C₁₄H₈Cl₂N₂O₄ in No. 2 | r2SCAN+rVV10 | mean Bader effective charge Q_B of C 0.41 e | mean Bader effective charge Q_B of H 0.24 e | mean Bader effective charge Q_B of O -1.19 e | mean Bader effective charge Q_B of N -1.29 e | mean Bader effective charge Q_B of Cl -0.18 e